First-principles data

Formula & Symmetry & Method & Unit cell volume (8 atoms) [Å³] \\
\hline
Al4N3P & No. 6 & PBEsol & 99.93 \\